Calculated properties

crystal	space group	system	theory	remark	result
SrZn₂As₂	P3̄m1	bands: hse06, direction: fastest, kelvin: 300, field: 100, length: 50, height: 0.375	ensemble Monte Carlo (on r2SCAN's valleys corrected by HSE06, with an input set by hand)	with an input chosen by hand, with couplings borrowed from higher states	peak drift velocity vp of electrons 1.47 10⁷ cm/s; electric field to reach 90% of the maximum electron drift velocity 20 kV/cm; drop in electron drift velocity from its peak to its value at twice the peak field 19 %; v_drift (electrons, F = 100 kV/cm) 0.94 10⁷ cm/s; mean electron energy ⟨E⟩ (F = 100 kV/cm) 0.732 eV; transient electron drift velocity averaged over the initial 50 nm at 100 kV/cm 3.30 10⁷ cm/s
LiGa2AsTe2	I-4m2	bands: hse06, direction: fastest, kelvin: 300, field: 100, length: 50, height: 0.5	ensemble Monte Carlo (on r2SCAN's valleys corrected by HSE06, with an input set by hand)	with an input chosen by hand	peak drift velocity vp of electrons 1.63 10⁷ cm/s; electric field to reach 90% of the maximum electron drift velocity 13 kV/cm; threshold field Eth for peak electron velocity 18 kV/cm; drop in electron drift velocity from its peak to its value at twice the peak field 23 %; v_drift (electrons, F = 100 kV/cm) 0.86 10⁷ cm/s; mean electron energy ⟨E⟩ (F = 100 kV/cm) 0.784 eV